Crystal & Symmetry & Theory & Volume [A^3/atom] \\
\hline
In5Cl2Br3 & C2/m & DFT (r2SCAN) & 34.6 \\